Compound  Space group  Case  Method  Result
BaMo₂(PO₄)₃  R-3c  -  r2SCAN+U  modulus of the molybdenum nuclear quadrupole coupling e²Qq/h 3.31 MHz; highest nuclear quadrupole resonance frequency of molybdenum 0.953 MHz; principal component of the electric field gradient at the phosphorus site -0.70 ×10²¹ V/m²; ηQ(P) 0.52
Ti₃SnO₈  Pm  -  B3LYP  calculated lowest direct bandgap 4.35 eV; calculated SOC-corrected band gap 4.35 eV; theoretical density 4.40 g cm⁻³; energy relative to competing phases 104 meV atom⁻¹
Sc(NO₃)₃  P2₁/c  -  r2SCAN+rVV10  bulk-to-shear modulus ratio 1.94; compressional wave velocity 4.43 km/s; transverse elastic wave velocity vt 2.45 km/s; mean acoustic wave velocity 2.73 km/s; T_Debye 364 K; minimum lattice thermal conductivity κ_min 1.0 W/m·K
EuMgPb  Pnma  -  r²SCAN  bulk elastic modulus 38 GPa
Ni2GeO4  Fd-3m  -  r2SCAN+U+rVV10  theoretical density 6.08 g cm⁻³; energy relative to competing phases -43 meV atom⁻¹
RbSrAcCl₆  P-31c  -  r2SCAN+rVV10  distance to the convex hull 128 meV atom⁻¹; cohesive energy of the solid 4.31 eV atom⁻¹; theoretical density 3.13 g cm⁻³; E_form (SOC) -2.699 eV atom⁻¹
Y₂Ir₃Pd₂B₄  Fmmm  -  r²SCAN  DOS(EF) (with SOC) 0.40 per eV per atom
HgGa₄As₄Se  R3m  conduction electrons  HSE06 with spin–orbit coupling  thermopower at room temperature for a doping level of 1e+18 cm⁻³ -150 μV K⁻¹; thermopower at room temperature for a doping level of 1e+19 cm⁻³ -45 μV K⁻¹
1T-stannic selenide  -  temperature: 600, bands: hse06, carriers: electrons, doping: 19  AMSET without the carriers' screening of phonons (r2SCAN's bands fitted to HSE06's, with spin-orbit coupling)  AMSET electron drift mobility at T = 600 K 50 cm2/V·s; AMSET electron mobility along the second-best axis at 600 K 53 cm2/V·s; polar optical phonon (POP) fraction of intrinsic electron scattering at 600 K 91 %; 1/τ_POP (electrons, pure crystal, 600 K) 104.0 per ps; μe (n = 10¹⁹ cm⁻³, 600 K, AMSET) 44 cm2/V·s; electrical conductivity at an electron concentration of 10¹⁹ cm⁻³ and 600 K (AMSET) 71 S/cm
C₁₀H₂₀Cl₂CuN₄O₁₀  P-1  -  r2SCAN+rVV10  effective hole mass 23° away from the [110] direction 10 mₑ; effective hole mass 19° away from the [1−11] direction 20 mₑ
PbTe₅O₁₁  C2/c  -  r²SCAN  electron effective mass along the b axis 2.2 mₑ; effective mass of electrons at an angle of 5° to the crystallographic c axis 3.2 mₑ; effective electron mass at 5° to the a* axis 5.0 mₑ
Sc₅Ni₂PtIn₂  P4/mbm  -  r²SCAN  worst-axis ρ0λ 21.8 ×10⁻¹⁶ Ω m²